DFT results

compound & space group & theory & remark & result \\
\hline
K$_3$V$_5$O$_{14}$ & P31m, no. 157 & r2SCANh & - & cell volume V 326.0 Å³; number of formula units Z 1; volume per atom 14.82 Å³ \\
C12H12CoN8O2 & P21/c & r2SCAN+rVV10 & - & unit cell volume 645.4 Å³; number of formula units Z 2 \\
alpha-LiIO$_3$ & - & LDA & - & volume of the conventional unit cell 120.8 Å³; number of formula units Z 2; volume per atom 12.08 Å³ \\
Ga$_2$Al$_2$SeS$_5$ & P2/m, no. 10 & optB86b-vdW & - & unit-cell volume (20 atoms) 413.2 Å³ \\
TaTi$_3$Rh$_4$Cu$_{16}$ & P-43m, no. 215 & PBEsol & - & conventional cell volume (24 atoms) 295.9 Å³ \\
Y$_2$Pd$_2$Ge$_3$ & Cmcm, no. 63 & r2SCAN & - & volume of the conventional unit cell 535.6 Å³; number of atoms in the cell 28 \\
pyrite-type PdS$_2$ & Pa-3, no. 205 & PET-OMat-S (machine-learned potential) & - & unit cell volume 210.7 Å³; number of atoms in the cell 12 \\
Ba$_2$YbIrO$_6$ & Fm-3m, no. 225 & r2SCAN & - & conventional cell volume 573.2 Å³; number of atoms in the cell 40; volume per atom 14.33 Å³ \\
SnGe2Te3 & Cm & PET-OMat-S (machine-learned potential) & - & volume of the unit cell (Z = 2) 363.2 Å³ \\
LiInS$_2$ & P-3m1, no. 164 & r2SCAN & - & cell volume (4 atoms) 75.34 Å³ \\
InAl$_2$PAs$_2$ & I-4m2, no. 119 & PET-MAD-S 1.6 (machine-learned potential) & - & unit cell volume (12 atoms) 285.3 Å³ \\
Li$_3$Pb & Fm-3m, no. 225 & PBE & - & volume of the conventional unit cell 300.5 Å³; number of atoms in the cell 16 \\
MgAlPSe & R3m, no. 160 & r2SCAN & - & unit-cell volume (hexagonal axes) 277.2 Å³; number of formula units Z 3 \\
RbVP2O8 & C2/m & PET-OMAD-S (machine-learned potential) & - & cell volume (24 atoms) 351.7 Å³ \\
ZrTi$_3$O$_8$ & P-4m2, no. 115 & PET-OMAD-S (machine-learned potential) & - & unit cell volume 144.0 Å³; number of formula units Z 1 \\
Cs2In2SiSe6 & I4/mcm & r2SCAN+rVV10 & - & cell volume 1482 Å³; number of atoms in the cell 44 \\
InNb$_4$Te$_4$Se$_4$ & R3m, no. 160 & r2SCAN+rVV10 & - & volume of the conventional unit cell (hexagonal axes) 1034 Å³; number of formula units Z 3; volume per atom 26.50 Å³ \\
Sc$_2$AuCdGe$_2$ & Pmm2, no. 25 & PBEsol & - & unit-cell volume 110.3 Å³; number of formula units Z 1; volume per atom 18.38 Å³ \\
Au2AgCo2Zn2 & C2/m & PBEsol & doubtful: it relaxed to a cell whose proportions differ from the given one's by over 8% & conventional cell volume 195.5 Å³; number of atoms in the cell 14 \\
In3W4N6 & P-6m2 & r2SCAN+rVV10 & - & volume of the conventional unit cell (Z = 1) 165.2 Å³ \\
GeSi$_4$P$_5$ & P4$_2$/m, no. 84 & r2SCAN & - & unit cell volume 1072 Å³; number of formula units Z 4 \\
ScRu$_2$Sb & Fm-3m, no. 225 & r2SCAN & - & unit-cell volume 255.4 Å³; number of atoms in the cell 16 \\
MoCoB & Pnma, no. 62 & r2SCAN+rVV10 & - & cell volume V (Z = 4) 120.1 Å³ \\
LiNCO & R3m, no. 160 & r2SCAN & - & volume of the unit cell (hexagonal axes) 127.1 Å³; number of formula units Z 3 \\
ScCo$_4$Zn & F-43m, no. 216 & r2SCAN+rVV10 & - & conventional cell volume (24 atoms) 305.8 Å³; volume per atom 12.74 Å³ \\
PaZr$_4$Ti$_2$MoSe$_{16}$ & C2/m, no. 12 & r2SCAN+rVV10 & - & conventional cell volume 1201 Å³; number of formula units Z 2 \\
BeCdSi$_2$P$_4$ & I-4, no. 82 & r2SCAN & - & volume of the conventional unit cell 302.1 Å³; number of formula units Z 2 \\
W2Ti2S7Se & P3m1 & rVV10 & - & cell volume V 233.5 Å³; number of formula units Z 1 \\
MgIn$_2$HfO$_6$ & R3, no. 146 & HSE06 & - & conventional cell volume (hexagonal axes, Z = 3) 362.0 Å³ \\
Mg$_2$GdPd & I4/mmm, no. 139 & MACE-MPA-0 (machine-learned potential) & doubtful & cell volume V 171.2 Å³; number of formula units Z 2 \\
Ba$_3$CuGe$_5$ & P-62m, no. 189 & r2SCAN+rVV10 & - & unit cell volume 238.5 Å³; number of formula units Z 1 \\
ordered Mg$_{0.5}$Cd$_{0.5}$S & P-4m2, no. 115 & MS0 & - & volume of the unit cell (8 atoms) 192.6 Å³; volume per atom 24.07 Å³ \\